Compound, Space group, Method, Remark, Pugh ratio (K/G), Longitudinal speed of sound [km s⁻¹], Transverse elastic wave velocity vt [km s⁻¹], Debye-averaged speed of sound [km s⁻¹], Debye temperature [K], Minimum phonon thermal conductivity [W/mK]
rhombohedral GaIr2Sc4, "R-3m, no. 166", r2SCAN meta-GGA, "metallic, and in good metals electrons carry most of the heat", 2.99, 4.69, 2.25, 2.53, 282, 0.72
Ba3Cu2Zn2As4, P-3m1, r²SCAN+rVV10, -, 1.62, 4.26, 2.48, 2.75, 283, 0.61
orthorhombic Rh3Ni2V3, "Immm, no. 71", r2SCAN meta-GGA, "metallic, and in good metals electrons carry most of the heat", 2.38, 6.19, 3.22, 3.60, 459, 1.3
rhombohedral AlRu3Sc4, "R-3m, no. 166", r2SCAN meta-GGA, "metallic, and in good metals electrons carry most of the heat", 2.56, 5.68, 2.88, 3.23, 374, 0.97
triclinic Fe2Zr13, "P-1, no. 2", r2SCAN meta-GGA, "metallic, and in good metals electrons carry most of the heat", 2.59, 4.57, 2.31, 2.59, 277, 0.66
tetragonal In2CdSiAs4, "I-42m, no. 121", r²SCAN+rVV10, -, 2.09, 4.45, 2.41, 2.68, 270, 0.59
monoclinic Sc3SbSe2, "C2/c, no. 15", r2SCAN meta-GGA, "metallic, and in good metals electrons carry most of the heat", 1.73, 5.20, 2.97, 3.31, 351, 0.79
GdIn3, Pm-3m, r2SCAN meta-GGA, "metallic, and in good metals electrons carry most of the heat", 1.95, 3.46, 1.91, 2.13, 217, 0.48
orthorhombic Sn3AlNb12, "Pmmm, no. 47", r2SCAN meta-GGA, "metallic, and in good metals electrons carry most of the heat", 4.35, 5.11, 2.15, 2.43, 274, 0.75
LaMg8Cu4, I4/mmm, r2SCAN meta-GGA, "metallic, and in good metals electrons carry most of the heat", 2.45, 4.74, 2.44, 2.73, 305, 0.75
monoclinic PdNiHf2, "C2/m, no. 12", r2SCAN meta-GGA, "metallic, and in good metals electrons carry most of the heat", 3.76, 4.16, 1.84, 2.08, 240, 0.65
rhombohedral AuMgBa2, "R3m, no. 160", r²SCAN+rVV10, "metallic, and in good metals electrons carry most of the heat", 3.71, 2.07, 0.92, 1.04, 90, 0.18
Cs2HgPdCl6, I4/mmm, r²SCAN+rVV10, -, 1.93, 2.89, 1.60, 1.78, 173, 0.36
orthorhombic MoInZnO4, "Imma, no. 74", r²SCAN+U, -, 2.78, 6.05, 2.98, 3.35, 431, 1.3
tetragonal Al2Ti2Zr, "P4/mbm, no. 127", r2SCAN meta-GGA, "metallic, and in good metals electrons carry most of the heat", 1.46, 6.78, 4.06, 4.49, 510, 1.2
monoclinic tin(II) phosphate, "P21/c, no. 14", r2SCAN meta-GGA, -, 1.30, 2.80, 1.72, 1.90, 219, 0.52